Calculated properties

We ran DFT-r2SCAN on TiNi₄Al₅ [P4/mmm, #123] and found that its E_f is -0.6 eV per atom.

We ran r2SCAN+rVV10 on BeSnSb₂ [I4̄2d, #122] and found that its mean atomic volume is 28 Å3/atom.

We ran r2SCAN+rVV10 shifted to the HSE06 gap on Na₃Sm₂DySe₆ [C2/m, #12] and found that its long-wavelength limit of the optical refractive index n∞ is 2.39, its high-frequency dielectric constant is 5.69, its RI at 589 nm is 2.55, its zero-frequency electronic birefringence Δn(0) is 0.137, its optical birefringence at 589 nm is 0.187 and its Abbe no. is 10.

When Heusler ZrRu₂Sn (-1% biaxial strain in the (001) plane) is calculated with HISS (remark: doubtful), the calculated bandgap energy is 0.8 eV.

We ran DFT-r2SCAN on Sr₄Ni₃P [Pmm2, #25] and found that its calculated bandgap energy is 0.0 eV.

When an Al_{Si} center in SiO₂ (silica) [C222₁, #20] (in the growth that favours it most) is calculated with r2SCAN with HSE06 band edges (remark: further charges may be stable), the defect formation energy of the 0 charge state for EF at the valence band edge is 1.59 eV and the defect formation energy of the -1 charge state for EF at the valence band edge is 4.33 eV.

We ran DFT-r2SCAN on LaRhSi [P21/c] and found that its average QTAIM atomic volume of La is 22.2 Å^3, its average QTAIM atomic volume of Rh is 22.7 Å^3 and its average QTAIM atomic volume of Si is 19.1 Å^3.

When BaSi2O2N2 [Pbcn] is calculated with r2SCAN+U ΔSCF, scaled to measurement, the est. first 4f-to-5d transition energy of Ce(III) in absorption is 3.28 eV.

We ran DFT-PBEsol on LaRh₃B₂ [P6/mmm, #191] and found that its a is 5.438 Å, its c-axis lattice parameter is 3.128 Å, its crystal density is 9.728 g cm⁻³, its mean nearest-neighbour (NN) spacing is 2.368 Å and its average distance from La to its 20 nearest neighbors is 3.137 Å. In experiments on LaRh3B2 (P6/mmm), a = 5.48, c = 3.137 Å (CeCo3B2 type).

When K₃Be₂PaO₆ [P3̄m1, #164] is calculated with DFT-r2SCAN, the ΔE_hull is 54 meV per atom, the energy of cohesion is 5.53 eV per atom, the crystal density is 3.97 g cm⁻³ and the formation energy E_f calculated with spin–orbit coupling (SOC) is -2.743 eV per atom.

We ran DFT-r2SCAN on Ni₅Pt₇ [C2/m, #12] and found that its ρ × λ (worst axis) is 11.8 ×10⁻¹⁶ Ω m² and its charge-current spin polarization Pj is 32 %.

When Pd₇Pt₂Ga₂ [Imm2, #44] is calculated with DFT-r2SCAN, the bare intraband plasma frequency ħω_p is 3.34 eV, the lowest bare plasma energy over all polarisations is 2.93 eV, the plasmonic figure of merit −ε′/ε″ at 633 nm is 0.50, the fraction of incident sunlight absorbed by an opaque specimen is 33 %, the daylight transmission at 10 nm thickness is 23 % and the width of the hyperbolic region is 0.00 eV.

We ran r2SCAN+rVV10 with HSE06 band edges on Pt(111) on MgSiN2(100) (β-NaFeO2 structure) and found that its Ec − EF at the interface is 3.66 eV.

When the (110) surface of MnCoPtAl [F-43m] (8.4 Å film) is calculated with DFT (LDA), the DOS within ~0.2 eV of EF is 0.668 states/eV per atom and the largest local magnetic moment (spin contribution) is 3.820 μ_B.

We ran DFT-r2SCAN on the 121Sb Mössbauer spectrum of Ti5Sb3 [Pnma] and found that its mean isomer shift δ with respect to InSb is 2.07 mm/s.

We ran DFT-r2SCAN on Y₂FeCo₃ [P6₃/mmc, #194] and found that its Y 4d PDOS at EF (states/eV/Y atom) is 0.42, its Fe 3d PDOS at EF (states/eV/Fe atom) is 0.41 and its Co 3d PDOS at EF (states/eV/Co atom) is 1.09.